Calculated properties

Cd1 Hf4 Mg3 Pt6 [Pm, no. 6] was studied in rVV10, where its volume of the unit cell equals 272.5 Å³, its number of atoms in the cell equals 14 and its volume per atom equals 19.47 Å³.
elemental antimony [Imma, no. 74] was studied in r2SCAN+D4, where its volume of the unit cell equals 122.2 Å³ and its number of atoms in the cell equals 4.
Within r2SCAN, O1 P1 Ru1 Y1 [P4/nmm, no. 129] is found to have a volume of the unit cell (8 atoms) of 124.7 Å³.
Within LDA+SOC, Ga1 P2 Zr6 [P-62m, no. 189] is found to have a volume of the unit cell of 165.0 Å³, a number of formula units Z of 1 and a volume per atom of 18.34 Å³.
Within LDA, Ga1 Ge1 K1 S3 Se1 [P1, no. 1] is found to have a volume of the unit cell of 180.3 Å³, a number of atoms in the cell of 7 and a volume per atom of 25.75 Å³.
zinc tin diarsenide [P-4m2, no. 115] was studied in PET-OMat-S (machine-learned potential), where its volume of the unit cell equals 105.2 Å³ and its number of atoms in the cell equals 4.
Within r2SCAN+U, Ca2 Cu1 F8 Pb1 [P-1, no. 2] is found to have a volume of the unit cell (12 atoms) of 169.4 Å³.
Ca4 In1 Li2 O8 Tl1 [P4mm, no. 99] was studied in r2SCAN+rVV10, where its volume of the unit cell (16 atoms) equals 203.4 Å³.
Ag2 La2 Si1 Zn1 [P3m1, no. 156] was studied in PBEsol, where its volume of the unit cell (6 atoms) equals 138.5 Å³.
Within r2SCAN+U, Li7 O12 V5 [C2/m, no. 12] is found to have a volume of the unit cell (48 atoms) of 419.5 Å³ and a volume per atom of 8.740 Å³.
Within PBEsol, Pb2TiSnO6 [I4/m] is found to have a volume of the unit cell (20 atoms) of 254.8 Å³ and a volume per atom of 12.74 Å³.
Cd1 Pd2 Sr2 [Immm, no. 71] was studied in r2SCAN+rVV10, where its volume of the unit cell (10 atoms) equals 249.6 Å³.
Within SevenNet-0 (machine-learned potential), Co2 Ni1 W3 [P-3m1, no. 164] is found to have a volume of the unit cell (6 atoms) of 79.68 Å³.
Within r2SCAN, Ba2 Ge1 Si1 [P2$_{1}$/m, no. 11] is found to have a volume of the unit cell of 258.8 Å³ and a number of formula units Z of 2.
Ga1 N2 Sc1 [P3m1, no. 156] was studied in HSE06, where its volume of the unit cell equals 51.63 Å³ and its number of formula units Z equals 1.
Within MACE-MPA-0 (machine-learned potential), Ag1 Cu2 Ni1 [R-3m, no. 166] is found to have a volume of the unit cell (hexagonal axes) of 160.4 Å³ and a number of atoms in the cell of 12.
Within r2SCAN, Ba2 Ca1 N2 [I4/mmm, no. 139] is found to have a volume of the unit cell (10 atoms) of 258.9 Å³ and a volume per atom of 25.89 Å³.
Within rev-vdW-DF2, Bi1 Ge1 In1 Se1 [P3m1, no. 156] is found to have a volume of the unit cell (Z = 1) of 122.4 Å³.
Within PBE, Cs2 Cu1 I6 Mn1 [P-3m1, no. 164] is found to have a volume of the unit cell of 402.6 Å³, a number of atoms in the cell of 10 and a volume per atom of 40.26 Å³.
MgSc3Ni2 [P4/mmm] was studied in r2SCAN, where its volume of the unit cell (6 atoms) equals 109.6 Å³.
O6 Pb1 Sc2 Zr1 [R32, no. 155] was studied in PBEsol, where its volume of the unit cell (hexagonal axes) equals 380.0 Å³, its number of atoms in the cell equals 30 and its volume per atom equals 12.67 Å³.
Within PET-OMat-S (machine-learned potential), Nb2 Ru8 Ta1 Ti1 [R3m, no. 160] is found to have a volume of the unit cell (hexagonal axes) of 560.9 Å³ and a number of atoms in the cell of 36.
Mo2 Nb1 O8 Ta1 [Cmm2, no. 35] was studied in LDA, where its volume of the unit cell equals 266.3 Å³ and its number of formula units Z equals 2.
Within LDA, Ta2W2Ru [I4/mmm] is found to have a volume of the unit cell (10 atoms) of 157.0 Å³ and a volume per atom of 15.70 Å³.
Within r2SCAN+rVV10, O3 Rb1 Ru1 [R-3, no. 148] is found to have a volume of the unit cell (hexagonal axes, Z = 6) of 463.2 Å³.
Au5 Pt1 [Cmmm, no. 65] was studied in r2SCAN, where its volume of the unit cell equals 205.3 Å³, its number of formula units Z equals 2 and its volume per atom equals 17.11 Å³.
ordered Mg$_{0.5}$Zn$_{0.5}$Pt [I4/mmm, no. 139] was studied in r2SCAN, where its volume of the unit cell (8 atoms) equals 117.8 Å³ and its volume per atom equals 14.73 Å³.
ilmenite-type nickel titanium trioxide was studied in B3LYP (remark: not the ground state), where its volume of the unit cell (hexagonal axes) equals 309.4 Å³ and its number of atoms in the cell equals 30.
Ir1 Pd1 Pt1 Ru1 [P4mm, no. 99] was studied in r2SCAN, where its volume of the unit cell (4 atoms) equals 57.84 Å³.
Cu1 Ga1 Y2 [Fm-3m, no. 225] was studied in r2SCAN+SOC, where its volume of the unit cell equals 351.6 Å³ and its number of formula units Z equals 4.
Within SCAN+rVV10, TaO2 [P-3m1] is found to have a volume of the unit cell of 37.00 Å³ and a number of formula units Z of 1.
Within MACE-MPA-0 (machine-learned potential), TiNbPt6 [P4/mmm] is found to have a volume of the unit cell (8 atoms) of 125.2 Å³ and a volume per atom of 15.66 Å³.